Calculated properties

formula & symmetry & functional & result \\
\hline
Sc$_3$SiTe$_2$ & C2/m, No. 12 & r²SCAN & Sc 3d electron count per atom (filled states) 1.8; mean energy of the filled scandium 3d states measured from the Fermi level -2.63 eV; Si 3p electron count per atom (filled states) 3.5; mean energy of the filled silicon 3p states measured from the Fermi level -2.16 eV; Te 5s electron count per atom (filled states) 1.7; mean energy of the filled tellurium 5s states measured from the Fermi level -12.38 eV \\
Gd$_3$(BO$_3$)S$_3$ & P$\bar{1}$, No. 2 & r²SCAN & Gd 5d electron count per atom (filled states) 1.5; centre of gravity of the occupied Gd 5d states with respect to the top of the valence band -3.64 eV; Gd 4f electron count per atom (filled states) 7.1; centre of gravity of the occupied Gd 4f states with respect to the top of the valence band -4.23 eV; B 2p electron count per atom (filled states) 1.0; centre of gravity of the occupied B 2p states with respect to the top of the valence band -6.19 eV \\
YZrSb & I4/mmm & r2SCAN+rVV10 & Y 4d electron count per atom (filled states) 2.2; mean energy of the filled yttrium 4d states measured from the Fermi level -1.93 eV; Zr 4d electron count per atom (filled states) 3.2; mean energy of the filled zirconium 4d states measured from the Fermi level -1.48 eV; Sb 5s electron count per atom (filled states) 1.4; mean energy of the filled antimony 5s states measured from the Fermi level -10.00 eV \\
Sc$_4$Sb$_2$PSe & P2/m, No. 10 & r²SCAN & P 3p electron count per atom (filled states) 4.2; mean energy of the filled phosphorus 3p states measured from the Fermi level -3.39 eV; Se 4p electron count per atom (filled states) 4.8; mean energy of the filled selenium 4p states measured from the Fermi level -4.90 eV \\
Zn$_2$TiF$_8$ & C2/m, No. 12 & r²SCAN & Zn 3d electron count per atom (filled states) 10; centre of gravity of the occupied Zn 3d states with respect to the top of the valence band -2.82 eV; Ti 3d electron count per atom (filled states) 1.7; centre of gravity of the occupied Ti 3d states with respect to the top of the valence band -3.81 eV; F 2p electron count per atom (filled states) 5.6; centre of gravity of the occupied F 2p states with respect to the top of the valence band -2.55 eV \\
Ba$_2$PaScAs$_4$ & P2/m, No. 10 & r2SCAN+rVV10 & As 4s electron count per atom (filled states) 1.6; centre of gravity of the occupied As 4s states with respect to the top of the valence band -9.67 eV; As 4p electron count per atom (filled states) 4.2; centre of gravity of the occupied As 4p states with respect to the top of the valence band -1.73 eV \\
CoRuRh$_2$ & Pmmm, No. 47 & r²SCAN & Co 3d electron count per atom (filled states) 7.6; mean energy of the filled cobalt 3d states measured from the Fermi level -2.71 eV; Ru 4d electron count per atom (filled states) 7.2; mean energy of the filled ruthenium 4d states measured from the Fermi level -3.16 eV; Rh 4d electron count per atom (filled states) 8.2; mean energy of the filled rhodium 4d states measured from the Fermi level -3.25 eV \\
Ac$_2$TiVO$_6$ & P2$_1$/c, No. 14 & r2SCAN+U & Ac 6d electron count per atom (filled states) 1.1; centre of gravity of the occupied Ac 6d states with respect to the top of the valence band -5.46 eV; Ac 5f electron count per atom (filled states) 0.4; centre of gravity of the occupied Ac 5f states with respect to the top of the valence band -4.90 eV; Ti 3d electron count per atom (filled states) 1.9; centre of gravity of the occupied Ti 3d states with respect to the top of the valence band -5.65 eV \\
CaCr$_4$(PO$_4$)$_4$ & P1, No. 1 & r2SCAN+U & Cr 3d electron count per atom (filled states) 4.2; centre of gravity of the occupied Cr 3d states with respect to the top of the valence band -2.71 eV; P 3p electron count per atom (filled states) 1.0; centre of gravity of the occupied P 3p states with respect to the top of the valence band -7.47 eV; O 2p electron count per atom (filled states) 5.0; centre of gravity of the occupied O 2p states with respect to the top of the valence band -5.25 eV \\
tetragonal UCl4F & I4/m, no. 87 & r2SCAN+rVV10 & U 6d electron count per atom (filled states) 1.7; centre of gravity of the occupied U 6d states with respect to the top of the valence band -3.24 eV; U 5f electron count per atom (filled states) 2.7; centre of gravity of the occupied U 5f states with respect to the top of the valence band -1.13 eV; Cl 3p electron count per atom (filled states) 5.1; centre of gravity of the occupied Cl 3p states with respect to the top of the valence band -1.98 eV \\
Cs$_3$Cr$_2$O$_8$H & C2/m, No. 12 & r²SCAN & H 1s electron count per atom (filled states) 0.3; centre of gravity of the occupied H 1s states with respect to the top of the valence band -5.70 eV \\
Pd3In2Sb2 & P21/c & r²SCAN & Pd 4d electron count per atom (filled states) 9.3; mean energy of the filled palladium 4d states measured from the Fermi level -3.44 eV; In 5s electron count per atom (filled states) 1.3; mean energy of the filled indium 5s states measured from the Fermi level -5.23 eV; In 5p electron count per atom (filled states) 1.8; mean energy of the filled indium 5p states measured from the Fermi level -3.07 eV \\
SrAu9Zn2 & I41/amd & r²SCAN & Au 5d electron count per atom (filled states) 9.8; mean energy of the filled gold 5d states measured from the Fermi level -4.60 eV; Zn 3d electron count per atom (filled states) 10; mean energy of the filled zinc 3d states measured from the Fermi level -7.80 eV \\
RbCuTeSe3 & P21/m & r2SCAN+rVV10 & Te 5p electron count per atom (filled states) 3.2; Se 4p electron count per atom (filled states) 4.7; mean energy of the filled selenium 4p states measured from the Fermi level -3.30 eV \\
rock-salt lead telluride & - & r2SCAN+rVV10 & Pb 6s electron count per atom (filled states) 1.9; centre of gravity of the occupied Pb 6s states with respect to the top of the valence band -7.61 eV; Pb 6p electron count per atom (filled states) 1.8; Te 5s electron count per atom (filled states) 1.8; centre of gravity of the occupied Te 5s states with respect to the top of the valence band -10.69 eV; Te 5p electron count per atom (filled states) 4.4 \\
Ba$_2$CuAgSb$_2$ & P$\bar{6}$m2, No. 187 & r2SCAN+rVV10 & Sb 5s electron count per atom (filled states) 1.7; centre of gravity of the occupied Sb 5s states with respect to the top of the valence band -9.56 eV; Sb 5p electron count per atom (filled states) 4.6; centre of gravity of the occupied Sb 5p states with respect to the top of the valence band -2.49 eV \\